Calculated properties

HfS in Fm-3m / r2SCAN, with independent particles / film k at 365 nm: 2.35 / film n at 365 nm: 0.53
Sc3Ni2AuSnSb2 in P3m1 / r2SCAN with the gap of HSE06, with independent particles / film k at 365 nm: 2.38 / film n at 365 nm: 3.30